DFT results

Formula, Symmetry, System, Functional, Remark, Result, experimental value
AuAsSe, Pca21, conduction electrons, HSE06 + SOC, -, maximum S²σ/τ at room temperature 5.4 ×10¹⁰ W/(m K² s); maximum S²σ/τ at 600 K 14 ×10¹⁰ W/(m K² s); maximum S²σ/τ at 900 K 29 ×10¹⁰ W/(m K² s), -
Fe4CuZn4, I4/mmm, -, r²SCAN, -, saturation magnetic polarisation Js 1.07 T; electron spin polarisation at εF -28 %, -
BaAgF5, C2/c, -, r²SCAN, -, electron effective mass me* along the b direction 3.4 m_e; electron eff. mass (12° off the (100) normal) 10 m_e, -
Sc6Ni5Ir, Cmmm, -, r²SCAN, -, G-modulus 50.3 GPa; elastic modulus (E) 133 GPa; Poisson's ratio 0.32; ρ_calc 6.62 g/cc; incompressibility K 125 GPa; elastic anisotropy (universal index) 0.09, -
ZnIn2SnSb4, I-42m, absolute temperature 300 K, r2SCAN+rVV10, -, median MFP of heat-carrying phonons 210 nm; median group velocity vg of the heat carriers 1.9 km/s; median τ of heat-carrying phonons 100 ps, -
Li3UO4, P2/c, -, HSE06, -, magnetic moment per atom 0.12 μB per atom, -
BaSe3, P-421m, "Se vacancy, 4e site (0.19, 0.69, 0.48)", HSE06, further charges may be stable, (+1/0) charge transition level above the VBM 0.21 eV; (+1/0) charge transition level below the CBM 1.70 eV, -
Y3MgAg3In2, Amm2, -, r²SCAN, -, D(EF) 0.63 per eV per atom, -
Al3P2As, C2/m, C2/m order, HSE06, doubtful: it includes the strain energy of another functional's geometry, E_form -0.33 eV per atom, -
Ca2W3O8, Cm, "gap: HSE06, wavelength: 1550, height: 310", "MPB, on r2SCAN+rVV10 with the gap of HSE06", -, smallest centre-to-centre separation of a waveguide pair at λ = 1550 nm 1416 nm, -
Rb2LuGaBr6, R-3, -, WC, without LO-TO splitting, highest phonon wavenumber at q = 0 (without LO–TO splitting) 174 cm^-1, -
GaNbO4, I41md, -, r²SCAN, -, average Bader volume of Ga 7.0 Å^3; average Bader volume of Nb 8.8 Å^3; average Bader volume of O 12.3 Å^3, -
InTaO4(110) (P2/c) with a MnIr(112) (P4/mmm) overlayer, -, -, r2SCAN+rVV10 with HSE06 band edges, this method failed a lab check: a barrier's change between two metals on one substrate, electron barrier height 1.66 eV; hole barrier height 3.70 eV, -
Fr2TlCuBr6, Fm-3m, -, r2SCAN+rVV10, -, "unscreened Drude plasma frequency ħω_p 1.60 eV; lowest plasmon frequency 1.95 eV; spectral width of the transmission window above the plasmon 2.14 eV; solar absorptance αs (opaque) 73 %; visible light transmittance of a 10 nm film 92 %; mean ε2 over 800–2500 nm (interband only, no Drude term) 8.9", -
YGeTe, P4/nmm, -, PBEsol, -, "lowest Γ-point phonon frequency excluding acoustic modes (imaginary reported as negative) 66.10 cm^-1; phonon resistivity ρph perpendicular to c at room temperature 40.19 uOhm cm; ρc (phonon-limited, 300 K) 86.16 uOhm cm; electron-phonon coupling strength λ 0.926; electron mean free path (EMFP) at room temperature 3.167 nm", -
ordered Au2Si0.5Ge0.5O3, P1, -, SCAN, -, CBM effective mass 0.72 m_e, -
La3Pt8Sb, R3m, -, r²SCAN, -, La-5d N(EF) per eV per La atom 0.40; La-4f N(EF) per eV per La atom 0.060; Pt-5d N(EF) per eV per Pt atom 0.37; Sb-5s N(EF) per eV per Sb atom 0.022; Sb-5p N(EF) per eV per Sb atom 0.74, -
La2WO6, P-3, -, r2SCAN+U, -, E_form -3.27 eV per atom, La2WO6 (phase not stated): formation enthalpy -2807 kJ/mol
FeCuAl, P4/nmm, -, r²SCAN, -, saturation magnetic polarisation Js 0.73 T; electron spin polarisation at εF -33 %, -
wurtzite GaN, P63mc, -, PBEsol, -, "directionally averaged lattice thermal conductivity κL at room temperature 220.6 W m-1 K-1; κL (⊥ c, 300 K) 222.1 W m-1 K-1; c-axis κ_lat at room temperature 217.6 W m-1 K-1; mean phonon thermal conductivity κph at room temperature, excluding phonon-isotope scattering 296.9 W m-1 K-1", "thermal conductivity 2.3 W/(cm K) (wurtzite), thermal conductivity 2 W/(cm K) (single crystal, 1e+18 carriers per cm³, in the basal plane, 298 K, n-type, laser flash), thermal conductivity 2 W/(cm K) (single crystal, 1e+18 carriers per cm³, along c, 298 K, n-type, laser flash)"
Mg2RhZn, Pm, -, r²SCAN, -, D(EF) 0.30 per eV per atom, -
Ag2CdSnSeS3, Cm, "Al replacing Sn, in the growth regime where the defect forms most readily", r2SCAN+rVV10 with HSE06 band edges, -, defect formation energy with EF halfway between the VBM and CBM 0.55 eV, -
YPd4Ga2Al, R-3m, -, r²SCAN, -, Drude plasma frequency 5.78 eV; √⟨v_F²⟩ 7.50 ×10⁵ m/s; ρ0λ product 11.7 ×10⁻¹⁶ Ω m²; smallest principal plasma frequency 4.80 eV; max. plasma freq. 6.22 eV; best-axis ρλ 9.99 ×10⁻¹⁶ Ω m², -
K3LaU2Se6, C2/m, -, r2SCAN+rVV10, -, maximum spin moment within an atomic sphere 2.66 μB, -